Computed values

monoclinic BaPtCuBi₂ (P2₁/m, #11) by r2SCAN+rVV10 → CIE 1976 lightness 71, a* -1, yellowness (b*) -1, chroma C* 1